Calculated properties

r2SCAN meta-GGA gives Mg$_2$AuGa (Fm$\bar{3}$m) a states at Fermi level with spin-orbit coupling of 0.29 per eV per atom. PET-OMat-S (machine-learned potential) predicts that Sc$_3$Te$_2$Se (P$\bar{3}$m1) has an elastic constant C44 of 47.39 GPa, a Poisson's ratio (Hill average) of 0.314, a longitudinal speed of sound in a polycrystal of 4.368 km/s, a transverse speed of sound in a polycrystal of 2.275 km/s and an elastic Debye temperature of 263.0 K.